At the r2SCAN meta-GGA level, InP4N7 in Pmn21 (remark: signs depend on the cell's orientation) shows a NLO coefficient d31 of -7.25 pm/V, a NLO coefficient d33 of 4.10 pm/V and a NLO coefficient d32 of -1.99 pm/V. At the r2SCAN meta-GGA level, RbGe3TaO9 in P-6c2 (remark: signs depend on the cell's orientation) shows a NLO coefficient d22 of -0.14 pm/V. According to r2SCAN meta-GGA, LiP5 (lithium phosphide) in Pna2_1 (remark: signs depend on the cell's orientation) has a NLO coefficient d33 of 11.8 pm/V, a NLO coefficient d31 of 0.73 pm/V and a NLO coefficient d32 of 0.51 pm/V. According to r2SCAN meta-GGA, wurtzite LiCl (remark: signs depend on the cell's orientation) has a NLO coefficient d33 of -0.52 pm/V and a NLO coefficient d31 of 0.12 pm/V. At the r2SCAN meta-GGA level, InAlP2Se8 in P222 (remark: signs depend on the cell's orientation) shows a NLO coefficient d14 of 10.7 pm/V. At the r2SCAN meta-GGA level, TiRhAs (titanium rhodium arsenide) in F-43m (remark: signs depend on the cell's orientation) shows a NLO coefficient d14 of -40.6 pm/V. According to r2SCAN meta-GGA, CdAlAsSe in R3m (remark: signs depend on the cell's orientation) has a NLO coefficient d33 of 41.0 pm/V, a NLO coefficient d22 of -23.4 pm/V and a NLO coefficient d31 of -18.7 pm/V. According to r2SCAN meta-GGA, BeSnAsP in Cc (remark: signs depend on the cell's orientation) has a NLO coefficient d32 of -36.9 pm/V, a NLO coefficient d31 of 36.3 pm/V, a NLO coefficient d11 of 15.0 pm/V, a NLO coefficient d13 of 2.20 pm/V, a NLO coefficient d12 of -2.04 pm/V and a NLO coefficient d33 of -0.49 pm/V.